KNaPo5 (Cm) by r2SCAN+rVV10 -> density of states at the Fermi energy 0.11 per eV per atom